Simulation summary

When ScAlO3 in Pna21 is calculated with DFT (r2SCAN), the unit cell volume (40 atoms) is 428.0 Å³.